DFT results

Tl2CdSiTe4 [I-42m] was studied in DFT-r2SCAN, where its net spin moment equals 0.00 μ_B/atom.
Within r2SCAN+rVV10, K4CrAgAs3 [P21/m, no. 11] is found to have a net spin moment of 0.00 μ_B/atom.
CsBaCo2O6 [P4/nmm] was studied in DFT-r2SCAN, where its net spin moment equals 0.74 μ_B/atom.
Within DFT-r2SCAN, Au3Zn [Imma, no. 74] is found to have a net spin moment of 0.00 μ_B/atom.
Within DFT-r2SCAN, ThGe2N4 [I-4] is found to have a net spin moment of 0.00 μ_B/atom.
Within DFT-r2SCAN, LiAlVN3 [Cc] is found to have a net spin moment of 0.00 μ_B/atom.
KGeP [P63mc, no. 186] was studied in r2SCAN+rVV10, where its net spin moment equals 0.00 μ_B/atom.
Within DFT-PBEsol, Ba3Er4O9 [R3, no. 146] (remark: 4f moments left out) is found to have a net spin moment of 0.00 μ_B/atom.
elpasolite Cs2NaCeF6 was studied in r2SCAN+U (remark: the magnetic order is undecided), where its net spin moment equals 0.10 μ_B/atom.
Within DFT-HSE06, Sc4C3 [I-43d, no. 220] is found to have a net spin moment of 0.00 μ_B/atom.
Within r2SCAN+rVV10, LuTh2H6 [I4/mmm] is found to have a net spin moment of 0.00 μ_B/atom.
Zr3Cu4Si2 [P-62m, no. 189] was studied in DFT-r2SCAN, where its net spin moment equals 0.00 μ_B/atom.
Sc2TiCu2Si3 [Cmcm, no. 63] was studied in DFT-PBE, where its net spin moment equals 0.00 μ_B/atom.
monoclinic Na2CO3 was studied in DFT-r2SCAN, where its net spin moment equals 0.00 μ_B/atom.
V4Os2BeAl [Pm, no. 6] was studied in DFT-r2SCAN, where its net spin moment equals 0.00 μ_B/atom.
CdSnI4 [R-3m, no. 166] was studied in optB86b-vdW, where its net spin moment equals 0.00 μ_B/atom.
HoBi2O4I [P4/mmm] was studied in DFT-r2SCAN (remark: 4f moments left out), where its net spin moment equals 0.00 μ_B/atom.
Within DFT-r2SCAN, AuBrF [Ibam, no. 72] is found to have a net spin moment of 0.00 μ_B/atom.
Within DFT-r2SCAN, ThAu4Pb [F-43m, no. 216] is found to have a net spin moment of 0.00 μ_B/atom.
Within DFT-r2SCAN, Rb2Fe5O9 [P-3m1, no. 164] is found to have a net spin moment of 0.00 μ_B/atom.
LaCo2Ir3 [P6/mmm] was studied in DFT-PBE, where its net spin moment equals 0.00 μ_B/atom.
ScMnIn [Imma] was studied in DFT-r2SCAN, where its net spin moment equals 0.00 μ_B/atom.
Within DFT-PBE, TaOCl2 [C2/m] is found to have a net spin moment of 0.00 μ_B/atom.
SrCu4P3 [P4/mmm, no. 123] was studied in DFT-r2SCAN, where its net spin moment equals 0.00 μ_B/atom.
Within DFT-r2SCAN, ScCo2Ga [Fm-3m, no. 225] is found to have a net spin moment of 0.00 μ_B/atom. As measured, ScCo2Ga (Fm-3m) has a saturation moment per atom of 0.125 μB (at 4.2 or 5 K).
Within DFT-PBE, Li2O [P63mc, no. 186] is found to have a net spin moment of 0.00 μ_B/atom.
LiMgPtP [F-43m] was studied in DFT-PBE, where its net spin moment equals 0.00 μ_B/atom.
Sc2HgH2 [I4/mmm, no. 139] was studied in DFT-r2SCAN, where its net spin moment equals 0.00 μ_B/atom.
La2NiAs2 [Ibam, no. 72] was studied in DFT-PBE, where its net spin moment equals 0.00 μ_B/atom.
Within rev-vdW-DF2, TaWSi4 [P4/mmm, no. 123] is found to have a net spin moment of 0.00 μ_B/atom.
Ca3Zn2As2H4 [R-3m] was studied in DFT-r2SCAN, where its net spin moment equals 0.00 μ_B/atom.
USc2Hf2Pt5 [Cmcm] was studied in DFT-r2SCAN, where its net spin moment equals 0.00 μ_B/atom.